DFT results

Calculations on the (110) surface of La2NiO3F2 (space group Cccm) (ending in half a plane of Ni over F, from the bulk band edges) with r²SCAN+U yield an E_vac − E_CBM of 1.38 eV.
Calculations on a MgNiO3(001) slab (space group #62) (film 4.9 angstroms in thickness) with DFT (LDA) yield an E_vac − E_CBM of 6.02 eV.